Computed values

Y4Mg3Rh2 [P2/m], (100) surface, slab: large
functional: r²SCAN
r²SCAN adsorption energy of CH3: -0.13 eV